Computed values

Calculations on a Cu antisite on the Y site in 2H-YCuO2 (space group P63/mmc, #194) (optimal growth conditions for forming the defect) with r2SCAN with HSE06 band edges (remark: further charges may be stable) yield a formation energy E_f of the defect with charge -1 for a Fermi level at the top of the valence band of 2.96 eV, a formation energy E_f of the defect with charge -2 for a Fermi level at the top of the valence band of 5.02 eV and a formation energy E_f of the defect with charge -4 for a Fermi level at the top of the valence band of 11.83 eV. With r2SCAN with HSE06 band edges, we obtain for a S vacancy defect in chalcopyrite AgInS2 (optimal growth conditions for forming the defect) (remark: further charges may be stable) a formation energy E_f of the defect with charge +2 for a Fermi level at the top of the valence band of 0.58 eV and a formation energy E_f of the defect with charge 0 for a Fermi level at the top of the valence band of 1.48 eV. Calculations on Si on Ga's site in stannite CuZn2GaSe4 (space group I-42m) (in the growth that favours it most) with r2SCAN with HSE06 band edges yield a formation energy E_f of the defect with charge +1 for a Fermi level at the top of the valence band of -0.37 eV, a formation energy E_f of the defect with charge 0 for a Fermi level at the top of the valence band of 1.42 eV and a formation energy E_f of the defect with charge -1 for a Fermi level at the top of the valence band of 3.46 eV. Calculations on Si on Ga's site in Ga3AlN4 (space group Cm) (site 2a at 0 0 0, in the growth that favours it most) with r2SCAN with HSE06 band edges (remark: further charges may be stable) yield a formation energy E_f of the defect with charge +1 for a Fermi level at the top of the valence band of -2.35 eV and a formation energy E_f of the defect with charge 0 for a Fermi level at the top of the valence band of 1.34 eV. With r2SCAN with HSE06 band edges, we obtain for C on N's site in ScGa7N8 (space group Cm) (site 2a at 0.69 0 0.0, in the growth that favours it most) (remark: further charges may be stable) a formation energy E_f of the defect with charge +2 for a Fermi level at the top of the valence band of 2.21 eV, a formation energy E_f of the defect with charge 0 for a Fermi level at the top of the valence band of 2.39 eV and a formation energy E_f of the defect with charge -1 for a Fermi level at the top of the valence band of 3.51 eV. With r2SCAN+rVV10 with HSE06 band edges, we obtain for an interstitial H atom in HgCdTe2 (space group P-4m2, #115) (optimal growth conditions for forming the defect) a formation energy E_f of the defect with charge +1 for a Fermi level at the top of the valence band of 1.07 eV, a formation energy E_f of the defect with charge 0 for a Fermi level at the top of the valence band of 1.79 eV and a formation energy E_f of the defect with charge -1 for a Fermi level at the top of the valence band of 3.04 eV. With r2SCAN+rVV10 with HSE06 band edges, we obtain for N substituting for Se in BaAsSe3 (space group P21/c, #14) (lattice site 4e (0.13, 0.19, 0.95), growth environment where the defect forms most readily) a formation energy E_f of the defect with charge +1 for a Fermi level at the top of the valence band of 2.98 eV, a formation energy E_f of the defect with charge 0 for a Fermi level at the top of the valence band of 3.74 eV and a formation energy E_f of the defect with charge -1 for a Fermi level at the top of the valence band of 4.61 eV. Calculations on the S self-interstitial in KSnPS4 (space group P21/c, #14) (optimal growth conditions for forming the defect) with r2SCAN with HSE06 band edges (remark: further charges may be stable) yield a formation energy E_f of the defect with charge 0 for a Fermi level at the top of the valence band of 0.68 eV and a formation energy E_f of the defect with charge -2 for a Fermi level at the top of the valence band of 4.38 eV. Calculations on a La antisite on the Ba site in BaLa2ZnS5 (space group I4/mcm, #140) (optimal growth conditions for forming the defect) with r2SCAN with HSE06 band edges yield a formation energy E_f of the defect with charge +1 for a Fermi level at the top of the valence band of -1.22 eV and a formation energy E_f of the defect with charge 0 for a Fermi level at the top of the valence band of 1.10 eV. Calculations on Cl substituting for O in SrAl4O7 (space group C2/c, #15) (lattice site 4e (0, 0.47, 0.25), growth environment where the defect forms most readily) with r2SCAN with HSE06 band edges (remark: further charges may be stable) yield a formation energy E_f of the defect with charge +1 for a Fermi level at the top of the valence band of -1.36 eV and a formation energy E_f of the defect with charge -1 for a Fermi level at the top of the valence band of 9.44 eV. Calculations on a Zn vacancy defect in Mg3ZnO4 (space group Pm-3m, #221) (optimal growth conditions for forming the defect) with r2SCAN with HSE06 band edges (remark: further charges may be stable) yield a formation energy E_f of the defect with charge -1 for a Fermi level at the top of the valence band of 3.67 eV and a formation energy E_f of the defect with charge -2 for a Fermi level at the top of the valence band of 4.65 eV. With r2SCAN+rVV10 with HSE06 band edges, we obtain for Te on S's site in Cu2CdSnTe3S (space group Cm) (in the growth that favours it most) a formation energy E_f of the defect with charge 0 for a Fermi level at the top of the valence band of -0.03 eV. Calculations on a N vacancy defect in MgAl2SiN4 (space group I-42m, #121) (optimal growth conditions for forming the defect) with r2SCAN with HSE06 band edges yield a formation energy E_f of the defect with charge +3 for a Fermi level at the top of the valence band of -2.25 eV, a formation energy E_f of the defect with charge +2 for a Fermi level at the top of the valence band of -1.60 eV, a formation energy E_f of the defect with charge +1 for a Fermi level at the top of the valence band of -0.56 eV, a formation energy E_f of the defect with charge 0 for a Fermi level at the top of the valence band of 3.39 eV and a formation energy E_f of the defect with charge -1 for a Fermi level at the top of the valence band of 8.01 eV. Calculations on Fe substituting for Mg in CaMg2Bi2 (space group P-3m1, #164) (optimal growth conditions for forming the defect) with r2SCAN+rVV10 with HSE06 band edges yield a formation energy E_f of the defect with charge +1 for a Fermi level at the top of the valence band of 1.35 eV, a formation energy E_f of the defect with charge 0 for a Fermi level at the top of the valence band of 1.35 eV and a formation energy E_f of the defect with charge -1 for a Fermi level at the top of the valence band of 1.94 eV. With r2SCAN with HSE06 band edges, we obtain for Ta substituting for Ti in K2TiO3 (space group Cmcm, #63) (optimal growth conditions for forming the defect) (remark: further charges may be stable) a formation energy E_f of the defect with charge +1 for a Fermi level at the top of the valence band of -3.56 eV. Calculations on a Sn vacancy defect in TiSn7O16 (space group Immm, #71) (most favourable growth environment for this defect, position 4i, (x, y, z) = (0, 0, 0.25)) with r2SCAN with HSE06 band edges yield a formation energy E_f of the defect with charge 0 for a Fermi level at the top of the valence band of 8.20 eV, a formation energy E_f of the defect with charge -1 for a Fermi level at the top of the valence band of 9.99 eV and a formation energy E_f of the defect with charge -3 for a Fermi level at the top of the valence band of 13.38 eV. With r2SCAN with HSE06 band edges, we obtain for a Li antisite on the Al site in Li3AlN2 (space group Ia-3, #206) (optimal growth conditions for forming the defect) a formation energy E_f of the defect with charge -1 for a Fermi level at the top of the valence band of 3.83 eV and a formation energy E_f of the defect with charge -2 for a Fermi level at the top of the valence band of 5.71 eV. Calculations on C substituting for O in PtO2 (space group P63mc, #186) (2b site at (1/3, 2/3, 0.39), chemical potentials set by the host's decomposition phases) with r2SCAN+rVV10 with HSE06 band edges (remark: further charges may be stable) yield a formation energy E_f of the defect with charge 0 for a Fermi level at the top of the valence band of 5.83 eV and a formation energy E_f of the defect with charge -1 for a Fermi level at the top of the valence band of 8.04 eV. With r2SCAN with HSE06 band edges, we obtain for Li substituting for Zn in 15R-ZnS (3a site at x = 0, y = 0, z = 0, growth conditions giving the lowest defect formation energy) (remark: further charges may be stable) a formation energy E_f of the defect with charge +1 for a Fermi level at the top of the valence band of 1.42 eV, a formation energy E_f of the defect with charge 0 for a Fermi level at the top of the valence band of 1.10 eV and a formation energy E_f of the defect with charge -1 for a Fermi level at the top of the valence band of 1.52 eV. Calculations on La on Hg's site in HgCd2SeS2 (space group Cmc21) (in the growth that favours it most) with r2SCAN+rVV10 with HSE06 band edges yield a formation energy E_f of the defect with charge +1 for a Fermi level at the top of the valence band of 0.06 eV, a formation energy E_f of the defect with charge 0 for a Fermi level at the top of the valence band of 1.44 eV and a formation energy E_f of the defect with charge -1 for a Fermi level at the top of the valence band of 3.45 eV. With r2SCAN with HSE06 band edges, we obtain for Bi substituting for Pb in Pb2(BO3)Br (space group P321, #150) (optimal growth conditions for forming the defect) (remark: further charges may be stable) a formation energy E_f of the defect with charge +1 for a Fermi level at the top of the valence band of -1.63 eV, a formation energy E_f of the defect with charge 0 for a Fermi level at the top of the valence band of 1.57 eV and a formation energy E_f of the defect with charge -1 for a Fermi level at the top of the valence band of 4.72 eV. Calculations on the Rh self-interstitial in O3-NaRhO2 (optimal growth conditions for forming the defect) with r2SCAN with HSE06 band edges yield a formation energy E_f of the defect with charge +2 for a Fermi level at the top of the valence band of 4.22 eV, a formation energy E_f of the defect with charge +1 for a Fermi level at the top of the valence band of 4.92 eV, a formation energy E_f of the defect with charge 0 for a Fermi level at the top of the valence band of 6.77 eV and a formation energy E_f of the defect with charge -1 for a Fermi level at the top of the valence band of 9.20 eV. With r2SCAN with HSE06 band edges, we obtain for the vanadium self-interstitial in CaV2O6 (space group C2/m, #12) (optimal growth conditions for forming the defect) a formation energy E_f of the defect with charge +5 for a Fermi level at the top of the valence band of -8.43 eV, a formation energy E_f of the defect with charge 0 for a Fermi level at the top of the valence band of 2.64 eV and a formation energy E_f of the defect with charge -1 for a Fermi level at the top of the valence band of 6.20 eV. With r2SCAN+rVV10 with HSE06 band edges, we obtain for a S vacancy defect in InGeS3 (space group P-31m, #162) (optimal growth conditions for forming the defect) a formation energy E_f of the defect with charge 0 for a Fermi level at the top of the valence band of 1.00 eV, a formation energy E_f of the defect with charge -1 for a Fermi level at the top of the valence band of 3.04 eV and a formation energy E_f of the defect with charge -2 for a Fermi level at the top of the valence band of 5.05 eV.